Simulation summary

ZrCrAs (P-62m) / r²SCAN / unscreened plasma energy of free electrons: 1.88 eV / least unscreened plasma energy over polarisations: 1.42 eV / lowest plasmon: 19.22 eV / sunlight absorbed by an opaque piece: 47 % / daylight through a 10 nm film: 19 % / width of hyperbolic range: 0.00 eV
TiAu4Zn5 (P4/mmm) / r²SCAN / unscreened plasma energy of free electrons: 6.09 eV / least unscreened plasma energy over polarisations: 4.89 eV / lowest plasmon: 12.10 eV / plasmonic quality −ε1/ε2 at 633 nm: 0.55 / sunlight absorbed by an opaque piece: 28 % / daylight through a 10 nm film: 22 %
HfZr3Au2 (P4mm) / r²SCAN / unscreened plasma energy of free electrons: 3.55 eV / least unscreened plasma energy over polarisations: 3.19 eV / lowest plasmon: 13.33 eV / sunlight absorbed by an opaque piece: 42 % / daylight through a 10 nm film: 20 % / width of hyperbolic range: 0.00 eV
Sr2Pt (Fm-3m) / r²SCAN / unscreened plasma energy of free electrons: 1.60 eV / lowest plasmon: 2.84 eV / width of clear window above plasmon: 0.00 eV / plasmonic quality −ε1/ε2 at 633 nm: 0.79 / sunlight absorbed by an opaque piece: 43 % / daylight through a 10 nm film: 46 %
Ta4W3 (I4/mmm) / r²SCAN / unscreened plasma energy of free electrons: 6.91 eV / least unscreened plasma energy over polarisations: 6.03 eV / sunlight absorbed by an opaque piece: 37 % / daylight through a 10 nm film: 22 % / mean interband ε2 from 800 to 2500 nm: 22
antiperovskite Mn4N (Pm-3m) / r²SCAN / unscreened plasma energy of free electrons: 3.26 eV / lowest plasmon: 12.90 eV / sunlight absorbed by an opaque piece: 53 % / daylight through a 10 nm film: 26 % / mean interband ε2 from 800 to 2500 nm: 15
Cu3AlTe4 (P-43m) / r²SCAN / unscreened plasma energy of free electrons: 3.83 eV / lowest plasmon: 1.80 eV / width of clear window above plasmon: 0.63 eV / sunlight absorbed by an opaque piece: 54 % / daylight through a 10 nm film: 87 % / mean interband ε2 from 800 to 2500 nm: 11
Y3GaC3 (Pmma) / r²SCAN / unscreened plasma energy of free electrons: 3.35 eV / least unscreened plasma energy over polarisations: 2.29 eV / lowest plasmon: 12.12 eV / sunlight absorbed by an opaque piece: 55 % / daylight through a 10 nm film: 39 % / width of hyperbolic range: 0.00 eV
LaPdGeSi (Cmcm) / r²SCAN / unscreened plasma energy of free electrons: 4.39 eV / least unscreened plasma energy over polarisations: 3.33 eV / lowest plasmon: 15.21 eV / plasmonic quality −ε1/ε2 at 633 nm: 0.03 / sunlight absorbed by an opaque piece: 45 % / daylight through a 10 nm film: 29 %
Rh4Ir5 (Immm) / r²SCAN / unscreened plasma energy of free electrons: 8.59 eV / least unscreened plasma energy over polarisations: 8.21 eV / plasmonic quality −ε1/ε2 at 633 nm: 0.81 / sunlight absorbed by an opaque piece: 18 % / daylight through a 10 nm film: 9 % / width of hyperbolic range: 0.00 eV
LaTe3 (Cmcm) / r2SCAN+rVV10 / unscreened plasma energy of free electrons: 5.79 eV / least unscreened plasma energy over polarisations: 0.58 eV / lowest plasmon: 15.66 eV / plasmonic quality −ε1/ε2 at 633 nm: 0.80 / sunlight absorbed by an opaque piece: 43 %
Sr2Ni3AgSb4 (P-4m2) / r²SCAN / unscreened plasma energy of free electrons: 3.87 eV / least unscreened plasma energy over polarisations: 3.29 eV / lowest plasmon: 13.80 eV / plasmonic quality −ε1/ε2 at 633 nm: 0.24 / sunlight absorbed by an opaque piece: 46 % / daylight through a 10 nm film: 53 %